DFT results

Cu₇Na₁₄O₂₈Sn₂Ti₅ in P2/m was studied in r2SCAN+U, where its modulus of rigidity (G) equals 64 GPa and its E equals 158 GPa.

Within r2SCAN+U, AlGaMnO₄ in Cmcm is found to have a hole effective mass along [100] of 0.82 m_0 and an effective mass of holes in the c direction of 2.3 m_0.

Within HSE06, Ca6Au2N3Cl in P-3m1 is found to have a computed direct band gap of 1.45 eV, a computed band gap including spin-orbit coupling of 1.33 eV and a computed SOC-corrected minimum direct gap of 1.33 eV.

Within r2SCAN+U, Co₂O₁₄P₄Si in C2/c is found to have an upper limit of the phonon spectrum of 1306 1/cm, a highest Γ-point LO phonon wavenumber of 1306 1/cm, a phonon band center of 529 1/cm, a Debye temperature Θ_D based on the mean phonon frequency ⟨ω⟩ of 1014 K, a widest phononic band gap of 159 1/cm and a phonon zero-point energy E_ZP of 98.3 meV/atom.

The W-C pair (WIn–CO) in cubic diindium trioxide was studied in PBE0 (remark: a level of C_O–W_In may be missing), where its charge-state transition level (3+/+) referenced to the VBM equals 2.19 eV.

Within r2SCAN+rVV10 shifted to the HSE06 gap, Cs2CuNbSe4 in Fddd is found to have a refractive index n along [100] at λ = 589 nm of 2.64, a refractive index along the b axis at 589 nm of 2.40 and a refractive index n_c at 589 nm of 2.36.

Within r2SCAN with spin–orbit coupling, vanadium dihydride (VH₂) in I4/mmm is found to have a magnetocrystalline anisotropy constant of 0.80 MJ/m³ and a magnetic anisotropy energy (MAE) of 0.099 meV per magnetic atom.

NbRhPdCu in I-4m2 was studied in r2SCAN, where its L* value equals 80, its CIE a* equals 3, its CIELAB b* equals 1 and its chroma (C*_ab) equals 3.